Computed values

| compound | symmetry | case | theory | remark | result |
|---|---|---|---|---|---|
| Bi2Li3Cs3 | R-3m, no. 166 | - | PBEsol | - | volume 39.8 Å³ per atom |
| AlPSiS | - | 2D sheet | HSE12s | doubtful | ionization potential 6.84 eV |
| La2O2Se | P-3m1, no. 164 | Se vacancy (V(Se)) | r2SCAN with HSE06 band edges | - | unpaired electrons (charge +2) 0.00; unpaired electrons (charge +1) 1; unpaired electrons (charge 0) 0.00 |
| Ga2Ni4FeMn | P4/mmm, no. 123 | - | mBEEF | doubtful: it includes the strain energy of another functional's geometry | formation energy -0.38 eV per atom |